{"formula": "Sc(NH3)Br3", "sg": "P-1", "xc": "r2SCAN+rVV10", "bulk elastic modulus [GPa]": 14}
{"formula": "GaAl2As3", "sg": "P31m", "xc": "PBEsol", "bulk elastic modulus [GPa]": 71}
{"formula": "Zr₁₀In₃Bi₃", "sg": "P-62m, hexagonal", "xc": "r²SCAN", "bulk elastic modulus [GPa]": 104}
{"formula": "Hg₂Os₂O₇ pyrochlore", "xc": "r²SCAN", "bulk elastic modulus [GPa]": 192}
{"formula": "NaAgCdSe2", "sg": "P3m1", "xc": "r²SCAN", "bulk elastic modulus [GPa]": 33}
{"formula": "GaPOS3", "sg": "P1", "xc": "r²SCAN", "bulk elastic modulus [GPa]": 28}
{"formula": "Ga₄NP₂As", "sg": "Pm, monoclinic", "xc": "PBEsol", "bulk elastic modulus [GPa]": 92}
{"formula": "Ba₄Ir₃O₁₀", "sg": "Cmce, orthorhombic", "xc": "r²SCAN", "bulk elastic modulus [GPa]": 108}
{"formula": "Rb3FeO3", "sg": "C2/m", "xc": "r²SCAN", "bulk elastic modulus [GPa]": 40}
{"formula": "TiVO₄", "sg": "P2/m, monoclinic", "xc": "r2SCAN+U", "bulk elastic modulus [GPa]": 173}
{"formula": "ScHfNb", "sg": "P4/nmm, tetragonal", "xc": "r²SCAN", "bulk elastic modulus [GPa]": 91}
{"formula": "Mn₂Si₂O₇", "sg": "Cmcm, orthorhombic", "xc": "r2SCAN+U", "bulk elastic modulus [GPa]": 97}
{"formula": "Cs₃PO₃S", "sg": "P2₁/m, monoclinic", "xc": "r²SCAN", "bulk elastic modulus [GPa]": 26}
{"formula": "ZnIrF6", "sg": "R-3", "xc": "r²SCAN", "bulk elastic modulus [GPa]": 39}
{"formula": "Sc5Rh6Al", "sg": "Immm", "xc": "r²SCAN", "bulk elastic modulus [GPa]": 159}
{"formula": "Mg4Pt7Ga6", "sg": "Im-3m", "xc": "r²SCAN", "bulk elastic modulus [GPa]": 143}